Simulation summary

Formula  Space group  Case  lab value  Method  Remark  Static dielectric constant
PbFCl-type PrOCl  P4/nmm  -  -  r²SCAN  -  13.4
Ba4WN4Cl2  P2_1/m  -  -  r²SCAN and r²SCAN+rVV10  -  12.2
In3GaAlAs5  Cm  -  -  r²SCAN  doubtful  14.1
Cu2ScInO4  P-3m1  -  -  r²SCAN  -  10.5
Ba2TbNbO6  I4/m  -  Ba(Tb0.5Nb0.5)O3 (alloy, complex perovskite): static permittivity = 39 (at microwave frequency)  r²SCAN+rVV10  -  39.3
Ra2LaSbO6  R-3  -0.75% uniaxial strain along [11-20]  -  GGA-PBEsol  -  25.6
GeS2  Fdd2  +4.5% shear strain between [001] and [010]  -  GGA-PBEsol  -  7.0
Ag2TaAsO6  P-1  -  -  r²SCAN  -  12.9
HfGeO4  I4_1/a  -1.2% biaxial strain in the (001) plane  -  r²SCAN  -  15.9
NbIrSn  F-43m  -  -  r²SCAN  -  29.8
Ruddlesden-Popper Ba2SnO4  I4/mmm  -  -  GGA-PBEsol  -  20.0
Sr2HfPtO6  C2/m  +3% biaxial strain in the (001) plane  -  r²SCAN  -  22.4
Cd2SiS4  I-42m  +1% uniaxial strain along [100]  -  GGA-PBEsol  -  9.2
PbGe3Si2N8  R3m  -  -  GGA-PBEsol  -  18.0
NbO2I  Pnma  -  -  r²SCAN and r²SCAN+rVV10  -  14.3
NaLi2Zr3Rh3Sn3  Imm2  -  -  GGA-PBEsol  -  29.1
Ba3GeS5  Pnma  -  -  r²SCAN and r²SCAN+rVV10  -  13.4
C6H16Cl2N2O3  P21  -  -  r²SCAN and r²SCAN+rVV10  -  4.7
Sr2ScO3Cl  P4/nmm  -  -  GGA-PBEsol  -  35.7
Cs2Mn3S4  Ibam  -  -  r²SCAN+rVV10 and HSE06  -  7.4
Rh2O3(II)-type In2O3  -  +3% biaxial strain in the (001) plane  -  GGA-PBEsol  doubtful  16.8
BaSe2  I4/mmm  -  -  GGA-PBEsol  doubtful  13.5
Ba2Ga4Se3STe4  Pm  -  -  GGA-PBEsol  doubtful  11.9
Na2La2Se3S  Cm  -  -  GGA-PBEsol  -  14.7